| compound | symmetry | method | remark | result |
|---|---|---|---|---|
| NbV6Mo | Amm2 | r2SCAN meta-GGA | - | stiffness coefficient c11 238 GPa; stiffness coefficient c12 147 GPa; stiffness coefficient c13 115 GPa; stiffness coefficient c22 221 GPa; stiffness coefficient c23 89.1 GPa; stiffness coefficient c33 254 GPa |
| tetragonal Gd4Cu2O | I4/mmm | r2SCAN meta-GGA | - | stiffness coefficient c11 114 GPa; stiffness coefficient c12 59.0 GPa; stiffness coefficient c13 52.9 GPa; stiffness coefficient c33 98.3 GPa; stiffness coefficient c44 21.1 GPa; stiffness coefficient c66 39.1 GPa |
| La5InSe4 | I4/m | r²SCAN+rVV10 | - | stiffness coefficient c11 144 GPa; stiffness coefficient c12 35.8 GPa; stiffness coefficient c13 18.2 GPa; stiffness coefficient c33 161 GPa; stiffness coefficient c44 19.9 GPa; stiffness coefficient c66 38.7 GPa |
| triclinic BiZrO4 | P-1 | r2SCAN meta-GGA | - | stiffness coefficient c11 244 GPa; stiffness coefficient c12 93.5 GPa; stiffness coefficient c13 96.7 GPa; stiffness coefficient c22 222 GPa; stiffness coefficient c23 78.7 GPa; stiffness coefficient c33 240 GPa |
| orthorhombic Sr2DyCu2GaO7 | Ima2 | r2SCAN meta-GGA | - | stiffness coefficient c44 71.2 GPa; stiffness coefficient c55 50.8 GPa; stiffness coefficient c66 54.0 GPa |
| Hf | P63/mmc | r2SCAN meta-GGA | - | stiffness coefficient c11 184 GPa; stiffness coefficient c12 79.4 GPa; stiffness coefficient c13 56.1 GPa; stiffness coefficient c33 200 GPa; stiffness coefficient c44 49.6 GPa |
| orthorhombic Sr4Au3Al | Pmm2 | r2SCAN meta-GGA | - | stiffness coefficient c44 20.0 GPa; stiffness coefficient c55 17.7 GPa; stiffness coefficient c66 20.9 GPa |
| monoclinic strontium metaborate (SrB2O4) | P2_1/c | r2SCAN meta-GGA | - | stiffness coefficient c11 173 GPa; stiffness coefficient c12 76.1 GPa; stiffness coefficient c13 73.7 GPa; stiffness coefficient c22 260 GPa; stiffness coefficient c23 59.3 GPa; stiffness coefficient c33 247 GPa |
| rhombohedral Sr3InRhO6 | R-3c | r2SCAN meta-GGA | - | stiffness coefficient c11 199 GPa; stiffness coefficient c12 77.2 GPa; stiffness coefficient c13 70.4 GPa; stiffness coefficient c33 258 GPa; stiffness coefficient c44 61.2 GPa; stiffness coefficient c14 10.6 GPa |
| rhombohedral Sc4Ir2PtZn | R-3m | r2SCAN meta-GGA | - | stiffness coefficient c11 230 GPa; stiffness coefficient c12 108 GPa; stiffness coefficient c13 98.1 GPa; stiffness coefficient c33 240 GPa; stiffness coefficient c44 53.3 GPa; stiffness coefficient c14 -12.9 GPa |
| orthorhombic Y3Au4Si4 | Immm | r2SCAN meta-GGA | - | stiffness coefficient c44 72.0 GPa; stiffness coefficient c55 58.8 GPa; stiffness coefficient c66 47.9 GPa |
| monoclinic CuZn3W4O16 | P2 | r2SCAN meta-GGA | elastically unstable | stiffness coefficient c44 0.0 GPa; stiffness coefficient c55 74.5 GPa; stiffness coefficient c66 38.8 GPa; stiffness coefficient c15 -18.8 GPa; stiffness coefficient c25 -6.0 GPa; stiffness coefficient c35 -19.5 GPa |
| cubic ScCoRuSn | F-43m | r2SCAN meta-GGA | - | stiffness coefficient c11 251 GPa; stiffness coefficient c12 88.4 GPa; stiffness coefficient c44 98.6 GPa |
| triclinic RbC2N7O6 | P-1 | r2SCAN meta-GGA | - | stiffness coefficient c44 5.6 GPa; stiffness coefficient c55 6.5 GPa; stiffness coefficient c66 5.7 GPa; stiffness coefficient c14 -0.2 GPa; stiffness coefficient c15 0.4 GPa; stiffness coefficient c16 -0.8 GPa |
| tetragonal VMn2Zn | P4/mmm | r2SCAN meta-GGA | - | stiffness coefficient c11 166 GPa; stiffness coefficient c12 82.5 GPa; stiffness coefficient c13 52.5 GPa; stiffness coefficient c33 207 GPa; stiffness coefficient c44 95.5 GPa; stiffness coefficient c66 113 GPa |
| orthorhombic Rh5GaB2 | Immm | r2SCAN meta-GGA | - | stiffness coefficient c11 296 GPa; stiffness coefficient c12 138 GPa; stiffness coefficient c13 224 GPa; stiffness coefficient c22 468 GPa; stiffness coefficient c23 169 GPa; stiffness coefficient c33 312 GPa |